NbWMo4 (P3m1)
functional: PET-MAD-S 1.6 (machine-learned potential)
lowest optical-branch frequency at the BZ center (negative for an imaginary mode): 136.1 cm-1

ordered Ti2P0.5As0.5Bi (P2/m)
functional: PET-OMat-S (machine-learned potential)
lowest optical-branch frequency at the BZ center (negative for an imaginary mode): 64.60 cm-1

In3Al2PSb4 (R3m), +3% biaxial strain in the (0001) plane
functional: GAM
lowest optical-branch frequency at the BZ center (negative for an imaginary mode): 25.82 cm-1

Hf3GeO8 (Pmmm)
functional: rev-vdW-DF2
lowest optical-branch frequency at the BZ center (negative for an imaginary mode): 56.54 cm-1